Crystal, Symmetry, System, Functional, Remark, Result
CuPtRhS4, Imma, holes, r2SCAN + spin-orbit coupling, "The undoped crystal's own electrons and holes change the coefficient by 10 μV/K or more up to 10¹⁹ per cm³ at 600 K and up to 10²⁰ at 900 K, and the second set's often at heavier doping and lower temperature too. Those values, of which some even have their sign reversed, hang on the gap, and on giving electrons and holes the same relaxation time. r2SCAN usually makes a gap too narrow. HSE06 gives these bands a gap of 1.32 eV", "S (900 K, doping 1e+18 cm⁻³) -309 μV/K; S (900 K, doping 1e+19 cm⁻³) -192 μV/K; S (900 K, doping 1e+20 cm⁻³) 380 μV/K; S (900 K, doping 1e+21 cm⁻³) 257 μV/K"
BaGaAlSe4 (barium gallium aluminum selenide), P4/nbm, negative charge carriers (e⁻), r2SCAN + spin-orbit coupling, -, "S (900 K, doping 1e+18 cm⁻³) -511 μV/K; S (900 K, doping 1e+19 cm⁻³) -316 μV/K; S (900 K, doping 1e+20 cm⁻³) -148 μV/K"
Pb(SeO3)2, P2_1/c, hole transport, HSE06 + spin-orbit coupling, -, "S (900 K, doping 1e+18 cm⁻³) 741 μV/K; S (900 K, doping 1e+19 cm⁻³) 543 μV/K; S (900 K, doping 1e+20 cm⁻³) 346 μV/K; S (900 K, doping 1e+21 cm⁻³) 158 μV/K"
YSc(BO3)2, R-3, negative charge carriers (e⁻), HSE06 + spin-orbit coupling, -, "S (900 K, doping 1e+18 cm⁻³) -777 μV/K; S (900 K, doping 1e+19 cm⁻³) -578 μV/K; S (900 K, doping 1e+20 cm⁻³) -381 μV/K; S (900 K, doping 1e+21 cm⁻³) -188 μV/K"
CaMg(PO4)F, C2/c, electrons, HSE06 + spin-orbit coupling, -, "S (900 K, doping 1e+18 cm⁻³) -547 μV/K; S (900 K, doping 1e+19 cm⁻³) -350 μV/K; S (900 K, doping 1e+20 cm⁻³) -166 μV/K"
LaMgAuP2 (lanthanum magnesium gold phosphide), P3m1, negative charge carriers (e⁻), r2SCAN + spin-orbit coupling, "The undoped crystal's own electrons and holes change the coefficient by 10 μV/K or more up to 10¹⁸ per cm³ at 600 K and up to 10¹⁹ at 900 K, and the second set's often at heavier doping and lower temperature too. Those values hang on the gap, and on giving electrons and holes the same relaxation time. r2SCAN usually makes a gap too narrow. HSE06 gives these bands a gap of 0.81 eV", "S (900 K, doping 1e+18 cm⁻³) -50 μV/K; S (900 K, doping 1e+19 cm⁻³) -348 μV/K; S (900 K, doping 1e+20 cm⁻³) -296 μV/K; S (900 K, doping 1e+21 cm⁻³) -129 μV/K"
Ba2Sr(PO4)2, R-3m, negative charge carriers (e⁻), r2SCAN + spin-orbit coupling, -, "S (900 K, doping 1e+18 cm⁻³) -756 μV/K; S (900 K, doping 1e+19 cm⁻³) -558 μV/K; S (900 K, doping 1e+20 cm⁻³) -361 μV/K; S (900 K, doping 1e+21 cm⁻³) -176 μV/K"
BaAgScF6 (barium silver scandium fluoride), P-31c, negative charge carriers (e⁻), r2SCAN + spin-orbit coupling, -, "S (900 K, doping 1e+18 cm⁻³) -579 μV/K; S (900 K, doping 1e+19 cm⁻³) -382 μV/K; S (900 K, doping 1e+20 cm⁻³) -193 μV/K; S (900 K, doping 1e+21 cm⁻³) -58 μV/K"
La2MgO4 (lanthanum magnesium oxide), Cmce, hole transport, HSE06 + spin-orbit coupling, -, "S (900 K, doping 1e+18 cm⁻³) 876 μV/K; S (900 K, doping 1e+19 cm⁻³) 678 μV/K; S (900 K, doping 1e+20 cm⁻³) 480 μV/K; S (900 K, doping 1e+21 cm⁻³) 284 μV/K"